r²SCAN predicts that orthorhombic IrLiO4Si (Imma) has a net moment per formula unit of 0.00 μB.
GGA-PBE gives B3 ClLi a net moment per formula unit of 0.00 μB.
HSE06 predicts that orthorhombic CuPtS3Sb (P212121) has a net moment per formula unit of 0.00 μB.
vdW-DF-C09 gives cubic AlIrNbTi (F-43m) (remark: not the ground state) a net moment per formula unit of 1.68 μB.
r²SCAN predicts that Ti6Ga2C (P4/mmm) has a net moment per formula unit of 0.00 μB.
r²SCAN+rVV10 predicts that monoclinic Cl4InMoO (C2) (remark: another spin order may be lower) has a net moment per formula unit of 1.00 μB.
HSE06 predicts that orthorhombic Ac2O7Zr2 (Imma) has a net moment per formula unit of 0.00 μB.
GGA-PBEsol gives orthorhombic FeHf2NaO6 (Amm2) (remark: not the ground state) a net moment per formula unit of 5.0 μB.